- tetragonal Cd2MgS3 [I-4m2]: PBEsol ΔEf -0.9 eV atom⁻¹
- monoclinic Y2Mn7O10 [Pm]: r²SCAN+U ΔEf -2.4 eV atom⁻¹
- cubic IrAu [Pm-3m]: rSCAN ΔEf 0.7 eV atom⁻¹
- rhombohedral LuHBr2 [R3m]: r²SCAN+rVV10 ΔEf -1.7 eV atom⁻¹
- tetragonal BaPbMnO4 [I4mm]: r²SCAN ΔEf -2.1 eV atom⁻¹
- hexagonal BeTiSi [P63/mmc]: TPSS (remark: doubtful: it includes the strain energy of another functional's geometry) ΔEf -0.6 eV atom⁻¹
- triclinic AsPO4 [P1]: HSE06 ΔEf -1.8 eV atom⁻¹
- Ti3SiC [Pm-3m]: r²SCAN ΔEf -0.6 eV atom⁻¹
- SrAlSi [P-6m2]: PBE+D3(BJ) ΔEf -0.4 eV atom⁻¹
- zirconium disulfide, two-dimensional crystal: PET-OMat-S+D3(BJ) (machine-learned potential) ΔEf -1.6 eV atom⁻¹
- hexagonal ScAuGa [P63mc]: revPBE ΔEf -0.7 eV atom⁻¹
- orthorhombic Ac2PdPt [Amm2]: r²SCAN ΔEf -1.0 eV atom⁻¹